Calculations on Cu2MgSe4Sn [P-42m] with HSE06 with spin–orbit coupling yield an electron mass in the lightest direction of 0.20 m_e, an electron mass in the heaviest direction of 0.22 m_e, an electron density of states mass of 0.20 m_e, an effective density of conduction states at 300 K of 2.3e+18 per cm³, a hole mass of 0.78 m_e and a hole density of states mass of 0.99 m_e.